Crystal, Space group, Case, Theory, Remark, Result
norbergite (Mg3SiO4F2), -, -, r²SCAN, -, silicon 3p occupation number per atom 0.9; occupied Si 3p band centre relative to the VBM -3.61 eV; oxygen 2p occupation number per atom 5.3; occupied O 2p band centre relative to the VBM -2.01 eV; fluorine 2p occupation number per atom 5.8; occupied F 2p band centre relative to the VBM -3.29 eV
Hf2ZrAlN, Cmcm, -, r²SCAN, -, optical absorption per unit volume of a small spherical particle in water between 400 and 700 nm 16 μm²/μm³; optical absorption per unit volume of a small spherical particle in water between 700 and 1350 nm 6.7 μm²/μm³
Y2NiRuO6, P21/c, at 300 K, r2SCAN+U, -, size of cubic forces relative to harmonic forces in per cent for classical thermal motion 16; Γ_4ph as a percentage of Γ_total for heat-carrying phonons 5; wave-like tunneling share of κL in percent 8
MnZn3Se4, I-42m, -, r2SCAN and PBEsol+U, -, elastic constant C11 82.5 GPa; elastic constant C12 51.5 GPa; elastic constant C13 51.6 GPa; elastic constant C33 82.7 GPa; elastic constant C44 34.2 GPa; elastic constant C66 34.2 GPa
Li3AsO4, Pmn21, -, r²SCAN, -, computed E_gap 5.24 eV
ScSe2S, Cmcm, -, r2SCAN+rVV10, -, unscreened Drude plasma energy 7.45 eV; smallest principal value of unscreened ħω_p 0.37 eV; lowest plasmon energy 19.58 eV; −ε1/ε2 at 633 nm 2.1; solar energy absorption of an opaque layer 37 %
ScBr4, C2/m, -, r2SCAN+rVV10, -, nearest-neighbour Br–Br distance 2.29 Å; minimum Sc–Br interatomic distance 2.64 Å
ZrRb2IBr5, I4mm, -, HSE06, -, computed minimum direct energy gap 3.21 eV; computed band-gap energy (incl. SOC) 2.94 eV; computed lowest direct energy gap with spin–orbit effects 2.94 eV
LaMgSi, I4/mmm, -, r2SCAN+rVV10, -, mean atomic volume 24.7 Å³ per atom
C20H16Br4FeS8Se8, P-1, "+1% uniaxial strain along [010], other dimensions held", r2SCAN+D3(BJ), -, mean density of states in a window of roughly ±0.4 eV centred on EF 0.113 states/eV per atom; spin polarisation near the Fermi level -38.79 %; highest spin magnetic moment among all atomic sites 3.810 μ_B; energy difference ΔE with respect to the unstrained lattice 0.081 meV/atom; tension-positive uniaxial stress 0.155 GPa
Ba3Ir4Sn4, I-43m, -, PBEsol + spin-orbit coupling, -, Eliashberg coupling constant λ 0.42; Σλ_ν/λ for the three lowest phonon branches (ν = 1–3) 15 %; superconducting transition temperature 0.30 K; superconducting critical temperature Tc (anisotropic calculation) 0.33 K; McMillan Tc 0.35 K; Allen–Dynes Tc 0.35 K
InCdCaCl5, C2/c, -, r2SCAN+rVV10, -, heat of formation -1.78 eV atom⁻¹
V3Ca2O8, C2/m, -, r2SCAN+U, -, minimum V–O interatomic distance 1.83 Å; minimum Ca–O interatomic distance 2.30 Å
AlInTe2, I4/mcm, -, HSE06, -, computed minimum direct energy gap 0.26 eV
W2ZrS5Se, Cm, at 3 GPa, GFN1-xTB (tight binding), doubtful: it relaxed to a cell whose proportions differ from the given one's by over 8%, lowest ω_opt(Γ) (< 0 if imaginary) 65.64 cm⁻¹
InHgRbBr4, C2/m, -, r2SCAN+rVV10, -, principal component of the electric field gradient at the rubidium site -1.63 ×10²¹ V/m²; asymmetry parameter of the electric field gradient at Rb 0.90; magnitude of CQ(Rb) 5.27 MHz; highest Rb NQR frequency 2.97 MHz; principal component of the electric field gradient at the indium site 2.51 ×10²¹ V/m²; asymmetry parameter of the electric field gradient at In 0.76